First-principles data

crystal & space group & functional & remark & total magnetic moment [μB per formula unit] \\
\hline
CsK2As6P5 & P1 & r²SCAN & - & 0.00 \\
CdPtO$_3$ & No. 62 & r²SCAN & - & 0.00 \\
ScFe$_2$Ga & No. 51 & r²SCAN & - & 4.23 \\
CoAgAl2 & P4mm & GGA-PBEsol & another spin order may be lower & 0.75 \\